Calculations on Hf1 O8 Si1 Sn2 (Immm) with PBEsol yield a volume of the unit cell of 267.9 Å³ and a number of atoms in the cell of 24.
With HSE06, we obtain for Be1 H1 Li2 Sb1 (P3m1) a volume of the conventional unit cell (5 atoms) of 80.40 Å³.
With PBE, we obtain for D019 Fe3Ga (P63/mmc) a unit cell volume of 97.12 Å³ and a number of atoms in the cell of 8.
Calculations on Mg1 Nb2 O4 (Pnnm) with HSE06 yield a unit cell volume of 154.4 Å³ and a number of atoms in the cell of 14.
With PBEsol, we obtain for Al1 As4 In5 P2 (Pmm2) a unit cell volume (Z = 1) of 315.1 Å³.
With r²SCAN, we obtain for F6 Lu1 Rb2 Tl1 (Fm-3m) a conventional cell volume of 849.6 Å³, a number of formula units Z of 4 and a volume per atom of 21.24 Å³.
Calculations on Cu2MgSiS4 (Pc) with r²SCAN yield a unit cell volume (Z = 2) of 298.6 Å³.
Calculations on Cd2 O4 Ti1 (Pbam) with HSE06 yield a conventional cell volume (Z = 2) of 166.5 Å³.
With PBE+D3(BJ), we obtain for Bi1 I6 Sb1 (R3) a unit cell volume (hexagonal axes) of 990.2 Å³ and a number of formula units Z of 3.
Calculations on Cs1 Dy1 S2 (R-3m) with r²SCAN+rVV10 yield a unit-cell volume (hexagonal axes) of 342.0 Å³, a number of atoms in the cell of 12 and a volume per atom of 28.50 Å³.
Calculations on Au2 Ba1 Ga2 Sn1 (P-3m1) with r²SCAN yield a unit-cell volume (6 atoms) of 143.6 Å³.
Calculations on ordered Hf0.5Zr1.5Pt (P4mm) with r²SCAN+rVV10 yield a volume of the conventional unit cell (6 atoms) of 117.3 Å³ and a volume per atom of 19.56 Å³.
Calculations on P2 S6 Zn2 (C2/m) with PBE0 yield a unit cell volume (20 atoms) of 452.4 Å³ and a volume per atom of 22.62 Å³.
Calculations on Cu2 O1 (Pn-3m) with LDA yield a unit cell volume (6 atoms) of 73.12 Å³.
Calculations on Ca1 Hf1 Li2 Se5 Sr1 (Cm) with PBEsol yield a unit cell volume of 455.2 Å³, a number of formula units Z of 2 and a volume per atom of 22.76 Å³.
With r²SCAN+U, we obtain for InCrO3 (R-3) a unit cell volume (hexagonal axes, 30 atoms) of 336.3 Å³.
Calculations on Pd4In3Al (P4/mmm) with PBEsol yield a unit-cell volume of 130.9 Å³ and a number of atoms in the cell of 8.
With HSE12s, we obtain for Ca1 La1 P4 Ru4 (Cmmm) a conventional cell volume of 333.5 Å³, a number of formula units Z of 2 and a volume per atom of 16.67 Å³.
Calculations on ScGaAl2O6 (Cm) with PBEsol yield a volume of the conventional unit cell of 198.1 Å³, a number of formula units Z of 2 and a volume per atom of 9.903 Å³.
Calculations on CdWF6 (C2/m) with r²SCAN+U+rVV10 yield a cell volume V (16 atoms) of 222.1 Å³.
With OFR2, we obtain for Al4 Li1 Mg1 (F-43m) a unit cell volume (24 atoms) of 437.1 Å³.
With r²SCAN, we obtain for Mg2 Mo4 Ni5 Rh1 (I4/mmm) a volume of the conventional unit cell (24 atoms) of 321.3 Å³.
Calculations on C14 Laves phase KAu2 (P63/mmc) with PBE yield a cell volume (12 atoms) of 284.5 Å³.
With SevenNet-0 (machine-learned potential), we obtain for ordered Hg0.8Cd0.2S0.6Se0.4 (I4mm) a unit cell volume of 462.9 Å³ and a number of atoms in the cell of 20.